Calculated properties

crystal, theory, remark, result
P42/mnm GeO2(100) on Imma MgB7(011), r2SCAN+rVV10, -, separation work 2.00 J m⁻²; shortest interatomic distance across the interface 1.49 Å; interface dipole barrier 0.493 eV
scheelite-type CaWO4(001)/Ag(111) interface, r2SCAN+rVV10, this method failed a lab check: a work of adhesion's change between two substrates, ideal work of separation (W_sep) 0.49 J m⁻²; work of adhesion (capped at twice the metal surface energy) 0.49 J m⁻²; wetting angle 127 deg
tetragonal SrAu2O4(100)/rhombohedral LiRhO2(0001), r2SCAN+rVV10, -, separation work 1.57 J m⁻²; shortest interatomic distance across the interface 1.80 Å; interface dipole barrier 3.16 eV
P-4m2 HgCdTe2(100) [zincblende (110)] on I222 Ag2BaSnS4(001), r2SCAN+rVV10, -, separation work 0.325 J m⁻²; shortest interatomic distance across the interface 2.69 Å; interface dipole barrier -0.0444 eV
cubic Cu3TaSe4(110)/tetragonal CuGaS2(101), r2SCAN+rVV10, -, separation work 0.696 J m⁻²; shortest interatomic distance across the interface 2.13 Å; interface dipole barrier -0.784 eV
"cubic InP(110)/tetragonal AlGaAs2(100) [zincblende (110)], lattice match 3", r2SCAN+rVV10, -, separation work 1.05 J m⁻²; shortest interatomic distance across the interface 2.34 Å; interface dipole potential step -0.05 eV
cubic YB6(110)/cubic AgCl(100), r2SCAN+rVV10, this method failed a lab check: work of separation, separation work 1.49 J m⁻²
zircon-type ZrSiO4(100)/tetragonal Ba2ZnN2(110), r2SCAN+rVV10, -, separation work 0.585 J m⁻²; shortest interatomic distance across the interface 2.52 Å; interface dipole barrier 0.762 eV
"rhombohedral Ti5Al2C3(0001)/trigonal Ta2C(0001), lattice match 2", r2SCAN+rVV10, -, separation work 4.67 J m⁻²; shortest interatomic distance across the interface 2.72 Å; Φ(Ti5Al2C3) − Φ(Ta2C) -0.286 eV
I-42d AgAlS2(101) on P-4m2 Ga2AsP(100) [zincblende (110)], r2SCAN+rVV10, -, separation work 0.75 J m⁻²; shortest interatomic distance across the interface 2.39 Å; interface dipole barrier 0.04 eV
cubic TiPtGe(110)/cubic InP(110), r2SCAN+rVV10, -, separation work 2.49 J m⁻²; shortest interatomic distance across the interface 2.43 Å; interface dipole barrier 0.0450 eV
cubic PtP2(100)/tetragonal Pb2ZrTiO6(110) [perovskite (100)], r2SCAN+rVV10, -, separation work 1.00 J m⁻²; shortest interatomic distance across the interface 1.64 Å; interface dipole barrier 2.23 eV